With r2SCAN, we obtain for hexagonal ZrBaGe$_{3}$O$_{9}$ [P$\bar{6}$c2] a powder d of 0.02 pm/V, a largest d with pump and harmonic polarised alike of 0.03 pm/V and a Miller ratio of 0.002 pm/V. Calculations on HgCd2S3 [Cmc21] with r2SCAN yield a powder d of 15.2 pm/V, a largest d with pump and harmonic polarised alike of 26.7 pm/V and a Miller ratio of 0.101 pm/V. With r2SCAN, we obtain for chalcopyrite BeGeP$_{2}$ a powder d of 25.4 pm/V, a largest d with pump and harmonic polarised alike of 34.8 pm/V and a Miller ratio of 0.040 pm/V. Calculations on tetragonal CaP$_{2}$F$_{12}$ [P$\bar{4}$m2] with r2SCAN yield a powder d of 0.27 pm/V, a largest d with pump and harmonic polarised alike of 0.37 pm/V and a Miller ratio of 0.429 pm/V. Calculations on cubic IrAsTe [P2$_{1}$3] with r2SCAN yield a powder d of 25.3 pm/V, a largest d with pump and harmonic polarised alike of 34.5 pm/V, a refractive index of 4.13 and a Miller ratio of 0.006 pm/V. With r2SCAN, we obtain for B2AsP [I-42d] a powder d of 10.6 pm/V, a largest d with pump and harmonic polarised alike of 14.5 pm/V and a Miller ratio of 0.020 pm/V. Calculations on orthorhombic Au$_{2}$AgPS$_{4}$ [I222] with r2SCAN yield a powder d of 16.8 pm/V, a largest d with pump and harmonic polarised alike of 23.0 pm/V and a Miller ratio of 0.084 pm/V. Calculations on LaYZn2As2O2 [P4mm] with r2SCAN yield a powder d of 2.93 pm/V, a largest d with pump and harmonic polarised alike of 3.93 pm/V and a Miller ratio of 0.006 pm/V. With r2SCAN, we obtain for orthorhombic RhAsS [Pca2$_{1}$] a powder d of 8.96 pm/V, a largest d with pump and harmonic polarised alike of 16.0 pm/V and a Miller ratio of 0.002 pm/V. With r2SCAN, we obtain for triclinic SnPF$_{7}$ [P1] a powder d of 0.22 pm/V, a largest d with pump and harmonic polarised alike of 0.41 pm/V and a Miller ratio of 0.064 pm/V. Calculations on RbOH·H2O [Cmc21] with r2SCAN yield a powder d of 0.42 pm/V, a largest d with pump and harmonic polarised alike of 0.56 pm/V and a Miller ratio of 0.188 pm/V. With r2SCAN, we obtain for WO2Cl2 [Pmc21] a powder d of 6.27 pm/V, a largest d with pump and harmonic polarised alike of 13.8 pm/V and a Miller ratio of 0.399 pm/V. With r2SCAN, we obtain for BaZnO2 [Pna21] a powder d of 4.44 pm/V, a largest d with pump and harmonic polarised alike of 6.63 pm/V and a Miller ratio of 0.182 pm/V. With r2SCAN, we obtain for rhombohedral Ga$_{2}$BaSb$_{2}$O$_{7}$ [R32] a powder d of 2.02 pm/V, a largest d with pump and harmonic polarised alike of 2.93 pm/V and a Miller ratio of 0.152 pm/V. Calculations on AgIn5Te8 [P-42m] with r2SCAN yield a powder d of 116 pm/V, a largest d with pump and harmonic polarised alike of 158 pm/V and a Miller ratio of 0.199 pm/V. With r2SCAN, we obtain for rhombohedral ordered ZnSe$_{0.25}$S$_{0.75}$ [R3m] a powder d of 10.3 pm/V, a largest d with pump and harmonic polarised alike of 14.6 pm/V and a Miller ratio of 0.101 pm/V. Calculations on monoclinic Ag$_{2}$IF·H$_{2}$O [P2$_{1}$] with r2SCAN yield a powder d of 1.74 pm/V, a largest d with pump and harmonic polarised alike of 2.99 pm/V and a Miller ratio of 0.039 pm/V. With r2SCAN, we obtain for orthorhombic RbGeB$_{3}$O$_{7}$ [Pna2$_{1}$] a powder d of 0.62 pm/V, a largest d with pump and harmonic polarised alike of 1.19 pm/V and a Miller ratio of 0.197 pm/V. With r2SCAN, we obtain for monoclinic ordered MgSiAs$_{0.5}$P$_{1.5}$ [C2] a powder d of 36.9 pm/V, a largest d with pump and harmonic polarised alike of 51.7 pm/V and a Miller ratio of 0.109 pm/V. Calculations on monoclinic CuBSeS [Cc] with r2SCAN yield a powder d of 10.1 pm/V, a largest d with pump and harmonic polarised alike of 18.5 pm/V and a Miller ratio of 0.025 pm/V. With r2SCAN, we obtain for orthorhombic ordered Mg$_{0.5}$Zn$_{0.5}$S [Pna2$_{1}$] a powder d of 2.03 pm/V, a largest d with pump and harmonic polarised alike of 3.71 pm/V and a Miller ratio of 0.048 pm/V. Calculations on LaCu2ScO2Se2 [P4mm] with r2SCAN yield a powder d of 28.0 pm/V, a largest d with pump and harmonic polarised alike of 33.1 pm/V and a Miller ratio of 0.077 pm/V. Calculations on hexagonal Y$_{6}$Ca$_{2}$BaO$_{12}$ [P$\bar{6}$] with r2SCAN yield a powder d of 0.16 pm/V, a largest d with pump and harmonic polarised alike of 0.23 pm/V and a Miller ratio of 0.006 pm/V. Calculations on CuGaTeS [Cc] with r2SCAN yield a powder d of 73.8 pm/V, a largest d with pump and harmonic polarised alike of 127 pm/V and a Miller ratio of 0.111 pm/V.